First-principles data

Calculations on Ti2PtCo (space group P4/mmm) with PBE yield a volume of the unit cell (4 atoms) of 58.17 Å³.
With r2SCAN, we obtain for Ba3InO4F (space group I4/mcm) a volume of the unit cell of 653.0 Å³ and a number of formula units Z of 4.
Calculations on ScTi14FeC15H (space group I-4m2) with PBEsol yield a volume of the unit cell of 633.6 Å³ and a number of formula units Z of 2.
Calculations on Rh2NiAl (space group Fm-3m) with PBEsol yield a volume of the unit cell (16 atoms) of 203.5 Å³.
With r2SCAN, we obtain for Li9Ca2AlNF13 (space group I4/mmm) a volume of the unit cell of 2895 Å³ and a number of atoms in the cell of 312.
Calculations on Ti8W (space group I4/mmm) with PET-OMAD-S (machine-learned potential) yield a volume of the unit cell of 294.6 Å³ and a number of formula units Z of 2.
With r2SCAN+U, we obtain for CuBe4O5 (space group P-4m2) a volume of the unit cell of 302.4 Å³ and a number of atoms in the cell of 40.
Calculations on Na3CuHg2Ge2S8 (space group C2) with PET-MAD-S 1.6 (machine-learned potential) yield a volume of the unit cell of 756.9 Å³ and a number of formula units Z of 2.
With PET-OMat-S (machine-learned potential), we obtain for Si5GeN8 (space group Pm) a volume of the unit cell of 153.2 Å³, a number of formula units Z of 1 and a volume per atom of 10.95 Å³.
Calculations on Sr(OH)F·2H2O (space group Cmc21) with r2SCAN+rVV10 yield a volume of the unit cell (Z = 4) of 349.6 Å³.
With vdW-DF3-opt2, we obtain for BaAsSi (space group P-6m2) a volume of the unit cell of 82.68 Å³, a number of atoms in the cell of 3 and a volume per atom of 27.56 Å³.
With MACE-MPA-0 (machine-learned potential), we obtain for HfNb4CN4 (space group R3m) a volume of the unit cell (hexagonal axes) of 337.6 Å³ and a number of atoms in the cell of 30.
With PBEsol, we obtain for SrPt2Hg3 (space group P6/mmm) a volume of the unit cell (Z = 1) of 132.0 Å³ and a volume per atom of 22.01 Å³.
With r2SCAN, we obtain for Ba10Bi4O3 (space group I4/mmm) a volume of the unit cell of 1174 Å³ and a number of atoms in the cell of 34.
With r2SCAN, we obtain for HgSnS3 (space group C222_1) a volume of the unit cell of 545.4 Å³, a number of formula units Z of 4 and a volume per atom of 27.27 Å³.
With PBEsol, we obtain for B2 RuAl (space group Pm-3m) a volume of the unit cell of 26.34 Å³ and a number of atoms in the cell of 2.
Calculations on Na2NiOsO6 (space group P21/c) with r2SCAN+U yield a volume of the unit cell of 216.0 Å³, a number of atoms in the cell of 20 and a volume per atom of 10.80 Å³.
Calculations on Li2CoCl4 (space group Cmmm) with SevenNet-l3i5 (machine-learned potential) yield a volume of the unit cell of 271.5 Å³ and a number of atoms in the cell of 14.
Calculations on Zn2Cd2SeTe3 (space group R3m) with PET-MAD-S 1.6 (machine-learned potential) yield a volume of the unit cell (hexagonal axes) of 724.2 Å³, a number of formula units Z of 3 and a volume per atom of 30.17 Å³.
With LDA, we obtain for TaNb4Se2S2 (space group C2/m) a volume of the unit cell of 309.1 Å³ and a number of atoms in the cell of 18.
Calculations on BaIrTe3 (space group P2_1/c) with r2SCAN yield a volume of the unit cell (Z = 16) of 2712 Å³.
Calculations on half-Heusler TiCoSn with optB88-vdW yield a volume of the unit cell (Z = 4) of 209.2 Å³.
Calculations on KMgBr3 (space group Pnma) with r2SCAN yield a volume of the unit cell (Z = 4) of 574.0 Å³.
Calculations on CsTiICl2 (space group P4/mmm) with PBEsol yield a volume of the unit cell of 146.2 Å³ and a number of formula units Z of 1.
Calculations on BaB2O4 (space group C2) with r2SCAN+rVV10 yield a volume of the unit cell of 193.1 Å³ and a number of atoms in the cell of 14.
Calculations on elpasolite Cs2AgBiCl6 with SCAN yield a volume of the unit cell of 1246 Å³ and a number of atoms in the cell of 40.
Calculations on hcp Ti with EAM (force field) yield a volume of the unit cell (2 atoms) of 35.34 Å³.
Calculations on NdRhIn5 (space group P4/mmm) with r2SCAN yield a volume of the unit cell (7 atoms) of 164.3 Å³ and a volume per atom of 23.47 Å³.
Calculations on W6RhSn (space group Pm-3) with PBE yield a volume of the unit cell of 130.6 Å³, a number of atoms in the cell of 8 and a volume per atom of 16.32 Å³.
Calculations on ScB2O4F (space group Amm2) with r2SCAN yield a volume of the unit cell (Z = 2) of 177.9 Å³.
Calculations on Y8FeGa2 (space group C2/m) with r2SCAN yield a volume of the unit cell of 579.2 Å³, a number of atoms in the cell of 22 and a volume per atom of 26.33 Å³.
With PBEsol, we obtain for Sn2SiSe4 (space group Cm) a volume of the unit cell (14 atoms) of 397.9 Å³.